Calculated properties

Mg1 Ni2 Sb2 Ti1 in I-42d by r2SCAN → titanium 3d occupation number per atom 2.9, VBM-referenced center of mass of the occupied Ti 3d partial DOS -2.09 eV, nickel 3d occupation number per atom 9.0, VBM-referenced center of mass of the occupied Ni 3d partial DOS -2.41 eV, antimony 5s occupation number per atom 1.6, VBM-referenced center of mass of the occupied Sb 5s partial DOS -10.30 eV
Hg$_{4}$PbF$_{10}$ in #87 by r2SCAN → lead 6s occupation number per atom 1.9, VBM-referenced center of mass of the occupied Pb 6s partial DOS -4.13 eV, lead 6p occupation number per atom 0.7, VBM-referenced center of mass of the occupied Pb 6p partial DOS -3.41 eV, mercury 5d occupation number per atom 9.9, VBM-referenced center of mass of the occupied Hg 5d partial DOS -4.20 eV
CoAu$_{3}$(NH$_{3}$)$_{6}$(CN)$_{6}$·2H$_{2}$O in #2 by r2SCAN+rVV10 → oxygen 2p occupation number per atom 5.0, VBM-referenced center of mass of the occupied O 2p partial DOS -4.71 eV, nitrogen 2p occupation number per atom 3.9, VBM-referenced center of mass of the occupied N 2p partial DOS -4.94 eV, hydrogen 1s occupation number per atom 0.4, VBM-referenced center of mass of the occupied H 1s partial DOS -7.52 eV
La2PdAl in P4/mmm by r2SCAN → lanthanum 5d occupation number per atom 2.2, lanthanum 5d band centre (filled states only, Fermi level at zero) -1.95 eV, lanthanum 4f occupation number per atom 0.2, lanthanum 4f band centre (filled states only, Fermi level at zero) -1.53 eV, palladium 4d occupation number per atom 9.2, palladium 4d band centre (filled states only, Fermi level at zero) -3.14 eV